DFT results

trigonal ScRhLi<sub>2</sub>O<sub>4</sub> in P-3m1, trigonal; MACE-MPA-0 (machine-learned potential); conventional cell volume 101.1 Å³; number of formula units Z 1
trigonal TaGaPbO<sub>6</sub> in P312, trigonal; r2SCAN+rVV10; conventional cell volume 105.0 Å³; number of formula units Z 1; volume per atom 11.67 Å³
B4 Cd1 Hg1 O8 in P$\bar{4}$, #81; r2SCAN; conventional cell volume 132.3 Å³; number of formula units Z 1
orthorhombic AlGaN<sub>2</sub> in Pmm2, orthorhombic; PBEsol; conventional cell volume 131.0 Å³; number of formula units Z 3
orthorhombic WV in Cmmm, orthorhombic; PET-OMAD-S (machine-learned potential); conventional cell volume 57.55 Å³; number of atoms in the cell 4
Mg2Sn3 in Imma; r2SCAN; conventional cell volume (20 atoms) 509.2 Å³
rhombohedral KN<sub>3</sub> in R-3m, rhombohedral; mBEEF; conventional cell volume (hexagonal axes, 12 atoms) 245.5 Å³
A15 Nb<sub>3</sub>Te; mBEEF; conventional cell volume (8 atoms) 142.2 Å³; volume per atom 17.77 Å³
trigonal InY<sub>2</sub>N<sub>3</sub> in P-3m1, trigonal; LDA; conventional cell volume (6 atoms) 79.62 Å³; volume per atom 13.27 Å³
orthorhombic V<sub>2</sub>CrCGe in Cmcm, orthorhombic; PBE; conventional cell volume (20 atoms) 240.4 Å³
cubic InP in F-43m, cubic; GFN1-xTB (tight binding); conventional cell volume (Z = 4) 213.4 Å³
rhombohedral ZnCaO<sub>2</sub> in R3m, rhombohedral; MACE-MPA-0 (machine-learned potential); conventional cell volume (hexagonal axes, Z = 3) 182.5 Å³